GGA-PBEsol run on In2Ga3P5 (R3m) finished: unit cell volume (hexagonal axes) = 666.0 Å³, number of formula units Z = 3
PET-OMat-S+D3(BJ) (machine-learned potential) run on TiCl2 (titanium dichloride) (Fmm2) finished: unit cell volume (12 atoms) = 228.8 Å³
PET-MAD-S 1.6 (machine-learned potential) run on Si2CGe (Pmn2_1) finished: unit cell volume = 118.8 Å³, number of formula units Z = 2
HSE run on Mg2BeP2 (I-42d) finished: unit cell volume (20 atoms) = 318.2 Å³, volume per atom = 15.91 Å³
SevenNet-l3i5 (machine-learned potential) run on Cs3BrI2 (I4/mmm) finished: unit cell volume (Z = 2) = 689.3 Å³
r2SCAN+D4 run on NaBrO3 (sodium bromate) (P2_13) finished: unit cell volume (20 atoms) = 291.8 Å³
LAK run on YAl2 (Fd-3m) finished: unit cell volume (24 atoms) = 490.4 Å³
optB86b-vdW run on SbI3Br2Cl6 (P-1) finished: unit cell volume = 391.7 Å³, number of atoms in the cell = 12
MACE-MPA-0 (machine-learned potential) run on CoNiSnS4 (Cm) finished: unit cell volume = 260.7 Å³, number of atoms in the cell = 14
r²SCAN run on ZnAlPS (Pmn2_1) finished: unit cell volume (Z = 2) = 160.4 Å³, volume per atom = 20.05 Å³
r2SCAN+U run on Cd3V2O8 (cadmium orthovanadate) (P4_332) finished: unit cell volume (52 atoms) = 689.5 Å³, volume per atom = 13.26 Å³
MACE-MPA-0 (machine-learned potential) run on TaSi2 (tantalum disilicide) (I4/mmm) finished: unit cell volume = 87.39 Å³, number of atoms in the cell = 6, volume per atom = 14.57 Å³
r²SCAN run on AlF (P4/mmm) finished: unit cell volume (76 atoms) = 1034 Å³
GGA-PBEsol run on GaIn2BAs4 (P3m1) finished: unit cell volume = 183.9 Å³, number of formula units Z = 1
r²SCAN run on Au2PdSn (P4/mmm) finished: unit cell volume = 71.32 Å³, number of formula units Z = 1
r²SCAN run on BaGaAlO4 (C2) finished: unit cell volume = 430.1 Å³, number of formula units Z = 4
SCAN+rVV10 run on Al2SnI6 (R3) finished: unit cell volume (hexagonal axes) = 1097 Å³, number of formula units Z = 3, volume per atom = 40.65 Å³
GGA-PBE run on CuCoP (P-62m) finished: unit cell volume = 103.3 Å³, number of formula units Z = 3, volume per atom = 11.48 Å³
r²SCAN run on MgCdHgTe3 (Imm2) finished: unit cell volume = 418.0 Å³, number of formula units Z = 2
r²SCAN run on TaCdPbBi (P4/nmm) finished: unit cell volume = 199.8 Å³, number of formula units Z = 2
TM run on anti-ReO3-type sodium nitride finished: unit cell volume (4 atoms) = 101.6 Å³, volume per atom = 25.41 Å³
EAM (force field) run on FeNi3 (Fmmm) finished: unit cell volume (32 atoms) = 355.0 Å³
SCAN+rVV10 run on Ca2MgTe3 (P-3m1) finished: unit cell volume (6 atoms) = 180.5 Å³
SevenNet-l3i5 (machine-learned potential) run on perovskite-type Mn4C (Pm-3m) finished: unit cell volume = 53.35 Å³, number of formula units Z = 1, volume per atom = 10.67 Å³